Simulation summary

Task: estimate the r2SCAN meta-GGA result for GaIrO₆Y in P-31c.
Answer: Vzz at the O nucleus 6.64 ×10²¹ V/m², EFG asymmetry (O) 0.42, unsigned quadrupole coupling constant (QCC) of O 4.11 MHz and max. NQR freq. (O) 1.19 MHz

Task: estimate the r2SCAN+U result for CrTiSbO6 in P42nm.
Answer: Vzz at the Cr nucleus 0.92 ×10²¹ V/m², EFG asymmetry (Cr) 0.43, unsigned quadrupole coupling constant (QCC) of Cr 3.34 MHz, max. NQR freq. (Cr) 1.72 MHz, Vzz at the Ti nucleus -2.12 ×10²¹ V/m² and EFG asymmetry (Ti) 1

Q: What does r2SCAN meta-GGA give for LaGaPoO6 in P-31c?
A: The Vzz at the La nucleus is -8.99 ×10²¹ V/m², the EFG asymmetry (La) is 0.00, the unsigned quadrupole coupling constant (QCC) of La is 44.8 MHz, the max. NQR freq. (La) is 9.60 MHz, the Vzz at the Ga nucleus is 0.90 ×10²¹ V/m² and the EFG asymmetry (Ga) is 0.00.

Task: estimate the r2SCAN meta-GGA result for N₄Na₂PV in I-4.
Answer: Vzz at the N nucleus 2.61 ×10²¹ V/m², EFG asymmetry (N) 0.19, unsigned quadrupole coupling constant (QCC) of N 1.29 MHz and max. NQR freq. (N) 1.03 MHz

Task: estimate the r2SCAN+rVV10 result for Ga₂La₂Te in R-3m.
Answer: Vzz at the La nucleus 1.79 ×10²¹ V/m², EFG asymmetry (La) 0.00, unsigned quadrupole coupling constant (QCC) of La 8.91 MHz, max. NQR freq. (La) 1.91 MHz, Vzz at the Ga nucleus -1.87 ×10²¹ V/m² and EFG asymmetry (Ga) 0.00

Q: What does r2SCAN+rVV10 give for Rb3NaPa3Se8 in R-3m?
A: The Vzz at the Rb nucleus is -4.05 ×10²¹ V/m², the EFG asymmetry (Rb) is 0.89, the unsigned quadrupole coupling constant (QCC) of Rb is 13.1 MHz, the max. NQR freq. (Rb) is 7.35 MHz, the Vzz at the Na nucleus is 0.30 ×10²¹ V/m² and the EFG asymmetry (Na) is 0.00.

Task: estimate the r2SCAN meta-GGA result for Sc3N2S in P-3m1.
Answer: Vzz at the N nucleus 0.17 ×10²¹ V/m², EFG asymmetry (N) 0.00, unsigned quadrupole coupling constant (QCC) of N 0.085 MHz, max. NQR freq. (N) 0.064 MHz, Vzz at the S nucleus 3.10 ×10²¹ V/m² and EFG asymmetry (S) 0.00

Q: What does r2SCAN+rVV10 give for GdInSe₃Zn in Cmcm?
A: The Vzz at the Gd nucleus is 5.52 ×10²¹ V/m², the EFG asymmetry (Gd) is 0.12, the unsigned quadrupole coupling constant (QCC) of Gd is 170 MHz, the max. NQR freq. (Gd) is 85.0 MHz, the Vzz at the Zn nucleus is -3.11 ×10²¹ V/m² and the EFG asymmetry (Zn) is 0.26.

Q: What does r2SCAN+U give for CoCm₂(SO₄)₂(TeO₃)₂ in P-1?
A: The Vzz at the S nucleus is 2.01 ×10²¹ V/m², the EFG asymmetry (S) is 0.61, the unsigned quadrupole coupling constant (QCC) of S is 3.37 MHz and the max. NQR freq. (S) is 1.79 MHz.

Q: What does r2SCAN meta-GGA give for AgScS2 in P-3m1?
A: The Vzz at the S nucleus is 1.18 ×10²¹ V/m², the EFG asymmetry (S) is 0.00, the unsigned quadrupole coupling constant (QCC) of S is 1.99 MHz and the max. NQR freq. (S) is 0.994 MHz.

Q: What does r2SCAN+rVV10 give for Rb6AuBr2Cl3 in C2/m?
A: The Vzz at the Br nucleus is 0.98 ×10²¹ V/m², the EFG asymmetry (Br) is 0.21, the unsigned quadrupole coupling constant (QCC) of Br is 7.35 MHz and the max. NQR freq. (Br) is 3.70 MHz.

Q: What does r2SCAN meta-GGA give for Ag₅Al₂Ga₂ in C2/m?
A: The Vzz at the Ga nucleus is 4.36 ×10²¹ V/m², the EFG asymmetry (Ga) is 0.83, the unsigned quadrupole coupling constant (QCC) of Ga is 18.0 MHz, the max. NQR freq. (Ga) is 10.0 MHz, the Vzz at the Al nucleus is -1.07 ×10²¹ V/m² and the EFG asymmetry (Al) is 0.92.

Q: What does r2SCAN+rVV10 give for C₈H₁₄Cl₅InN₆O₃ in P-1?
A: The Vzz at the In nucleus is 5.22 ×10²¹ V/m², the EFG asymmetry (In) is 0.26, the unsigned quadrupole coupling constant (QCC) of In is 97.4 MHz and the max. NQR freq. (In) is 16.2 MHz.

Q: What does r2SCAN+rVV10 give for AsBiIn₂ in I-42d?
A: The Vzz at the As nucleus is 1.34 ×10²¹ V/m², the EFG asymmetry (As) is 0.00, the unsigned quadrupole coupling constant (QCC) of As is 10.1 MHz and the max. NQR freq. (As) is 5.04 MHz.

Task: estimate the r2SCAN+rVV10 result for Br₂CSc₂ in P-3m1.
Answer: Vzz at the Br nucleus 6.62 ×10²¹ V/m², EFG asymmetry (Br) 0.00, unsigned quadrupole coupling constant (QCC) of Br 49.4 MHz and max. NQR freq. (Br) 24.7 MHz

Task: estimate the r2SCAN meta-GGA result for CuPbSe₃Yb in Cmcm.
Answer: Vzz at the Pb nucleus -9.06 ×10²¹ V/m², EFG asymmetry (Pb) 0.07, Vzz at the Cu nucleus -1.59 ×10²¹ V/m², EFG asymmetry (Cu) 0.44, unsigned quadrupole coupling constant (QCC) of Cu 8.45 MHz and max. NQR freq. (Cu) 4.36 MHz

Q: What does r2SCAN meta-GGA give for Fe₂Ga₃La in Cmcm?
A: The Vzz at the La nucleus is -11.0 ×10²¹ V/m², the EFG asymmetry (La) is 0.49, the unsigned quadrupole coupling constant (QCC) of La is 54.6 MHz, the max. NQR freq. (La) is 11.4 MHz, the Vzz at the Fe nucleus is -5.54 ×10²¹ V/m² and the EFG asymmetry (Fe) is 0.42.

Task: estimate the r2SCAN meta-GGA result for Ti2NiZn in P4/mmm.
Answer: Vzz at the Ti nucleus -0.19 ×10²¹ V/m², EFG asymmetry (Ti) 0.00, unsigned quadrupole coupling constant (QCC) of Ti 1.13 MHz, max. NQR freq. (Ti) 0.243 MHz, Vzz at the Ni nucleus -0.13 ×10²¹ V/m² and EFG asymmetry (Ni) 0.00

Q: What does r2SCAN meta-GGA give for BiCaO₃ in R-3?
A: The Vzz at the Ca nucleus is 1.38 ×10²¹ V/m², the EFG asymmetry (Ca) is 0.00, the unsigned quadrupole coupling constant (QCC) of Ca is 1.36 MHz, the max. NQR freq. (Ca) is 0.291 MHz, the Vzz at the Bi nucleus is 5.79 ×10²¹ V/m² and the EFG asymmetry (Bi) is 0.00.

Q: What does r2SCAN meta-GGA give for ZrRh4Zn2Ge in P4/mmm?
A: The Vzz at the Zr nucleus is 1.48 ×10²¹ V/m², the EFG asymmetry (Zr) is 0.00, the unsigned quadrupole coupling constant (QCC) of Zr is 6.28 MHz, the max. NQR freq. (Zr) is 1.88 MHz, the Vzz at the Rh nucleus is -2.45 ×10²¹ V/m² and the EFG asymmetry (Rh) is 0.39.

Q: What does r2SCAN meta-GGA give for ZrPd3Ge2 in Pmc21?
A: The Vzz at the Zr nucleus is -1.93 ×10²¹ V/m², the EFG asymmetry (Zr) is 0.94, the unsigned quadrupole coupling constant (QCC) of Zr is 8.23 MHz and the max. NQR freq. (Zr) is 2.20 MHz.

Q: What does r2SCAN meta-GGA give for AsIrLa in I4₁md?
A: The Vzz at the La nucleus is 2.38 ×10²¹ V/m², the EFG asymmetry (La) is 0.60, the unsigned quadrupole coupling constant (QCC) of La is 11.9 MHz, the max. NQR freq. (La) is 2.45 MHz, the Vzz at the As nucleus is -1.98 ×10²¹ V/m² and the EFG asymmetry (As) is 0.04.

Q: What does r2SCAN meta-GGA give for CsO₃SeTl in P-3m1?
A: The Vzz at the O nucleus is 13.8 ×10²¹ V/m², the EFG asymmetry (O) is 0.01, the unsigned quadrupole coupling constant (QCC) of O is 8.55 MHz and the max. NQR freq. (O) is 2.57 MHz.

Q: What does r2SCAN+rVV10 give for Cl₄Np₂O₅ in P-1?
A: The Vzz at the Np nucleus is 125 ×10²¹ V/m² and the EFG asymmetry (Np) is 0.16.

Q: What does r2SCAN meta-GGA give for Sc2H4S in R-3m?
A: The Vzz at the Sc nucleus is 1.63 ×10²¹ V/m², the EFG asymmetry (Sc) is 0.00, the unsigned quadrupole coupling constant (QCC) of Sc is 8.67 MHz, the max. NQR freq. (Sc) is 1.86 MHz, the Vzz at the S nucleus is 2.56 ×10²¹ V/m² and the EFG asymmetry (S) is 0.00.

Q: What does r2SCAN+rVV10 give for AsClSe in P2₁/c?
A: The Vzz at the Cl nucleus is 20.5 ×10²¹ V/m², the EFG asymmetry (Cl) is 0.12, the unsigned quadrupole coupling constant (QCC) of Cl is 40.4 MHz and the max. NQR freq. (Cl) is 20.3 MHz.

Q: What does r2SCAN+rVV10 give for BiSbSe₂Y₄ in P2/m?
A: The Vzz at the Bi nucleus is 4.25 ×10²¹ V/m², the EFG asymmetry (Bi) is 0.11, the unsigned quadrupole coupling constant (QCC) of Bi is 43.4 MHz, the max. NQR freq. (Bi) is 7.22 MHz, the Vzz at the Sb nucleus is 2.31 ×10²¹ V/m² and the EFG asymmetry (Sb) is 0.03.

Task: estimate the r2SCAN meta-GGA result for Al₅Cu₄La₂ in Fmmm.
Answer: Vzz at the La nucleus 7.13 ×10²¹ V/m², EFG asymmetry (La) 0.64, unsigned quadrupole coupling constant (QCC) of La 35.5 MHz, max. NQR freq. (La) 7.28 MHz, Vzz at the Cu nucleus -2.25 ×10²¹ V/m² and EFG asymmetry (Cu) 0.82

Q: What does r2SCAN meta-GGA give for BaLaAu10 in Pmmm?
A: The Vzz at the Ba nucleus is 11.4 ×10²¹ V/m², the EFG asymmetry (Ba) is 0.05, the unsigned quadrupole coupling constant (QCC) of Ba is 64.9 MHz, the max. NQR freq. (Ba) is 32.5 MHz, the Vzz at the La nucleus is 12.8 ×10²¹ V/m² and the EFG asymmetry (La) is 0.16.

Q: What does r2SCAN+U+rVV10 give for Br₅CaInMn in C2/c?
A: The Vzz at the Ca nucleus is -1.94 ×10²¹ V/m², the EFG asymmetry (Ca) is 0.04, the unsigned quadrupole coupling constant (QCC) of Ca is 1.91 MHz, the max. NQR freq. (Ca) is 0.410 MHz, the Vzz at the Mn nucleus is -1.78 ×10²¹ V/m² and the EFG asymmetry (Mn) is 0.39.

Q: What does r2SCAN meta-GGA give for Al2WO6 in P-31m?
A: The Vzz at the O nucleus is -4.17 ×10²¹ V/m², the EFG asymmetry (O) is 0.86, the unsigned quadrupole coupling constant (QCC) of O is 2.58 MHz and the max. NQR freq. (O) is 0.698 MHz.

Task: estimate the r2SCAN+rVV10 result for Cl₆NaSr₂Tl in R3.
Answer: Vzz at the Na nucleus 0.121 ×10²¹ V/m², EFG asymmetry (Na) 0.00, unsigned quadrupole coupling constant (QCC) of Na 0.305 MHz, max. NQR freq. (Na) 0.153 MHz, Vzz at the Tl nucleus 6.65 ×10²¹ V/m² and EFG asymmetry (Tl) 0.00